Q: What does r2SCAN+U give for Ca₂ZrVO₆ in P2₁/c, No. 14?
A: The me* is 1.30 mₑ.

Task: estimate the GFN1-xTB (tight binding) result for WMoS2Se2 in P-6m2 (remark: doubtful: it relaxed to a cell whose proportions differ from the given one's by over 8%).
Answer: me* 0.59 mₑ

Task: estimate the r2SCAN+rVV10 result for KLiAl₂Cl₈ in R3̄, No. 148.
Answer: me* 0.45 mₑ

Q: What does r2SCAN+rVV10 give for NbBr4 in C2/m?
A: The me* is 2.10 mₑ.

Q: What does r²SCAN give for RaSr4Ti5O15 in P4/mmm?
A: The me* is 0.73 mₑ.

Q: What does r2SCAN+rVV10 give for Mg2BiSbO6 in R-3?
A: The me* is 0.80 mₑ.

Q: What does r²SCAN give for Rb₂Mo₂O₇ in Ama2, No. 40?
A: The me* is 22.00 mₑ.

Q: What does r2SCAN+rVV10 give for Pb₃CdSnS₅ in R3m, No. 160 (remark: doubtful)?
A: The me* is 0.27 mₑ.

Q: What does r2SCAN+rVV10 give for C₄H₁₂AgNS₅ in Cc, No. 9?
A: The me* is 2.20 mₑ.

Task: estimate the GGA-PBEsol result for ordered Ge₀.₅Si₀.₅O₂ in P4̄2₁m, No. 113 (under biaxial strain of +1.6% in the (001) plane).
Answer: me* 0.33 mₑ

Task: estimate the r²SCAN result for Pb₃MgSnSe₅ in R3̄m, No. 166 (R3̄m ordering, 33% unlike pairs).
Answer: me* 0.26 mₑ

Task: estimate the HLE16 result for RbKHfCl6 in I-4 (remark: doubtful).
Answer: me* 4.24 mₑ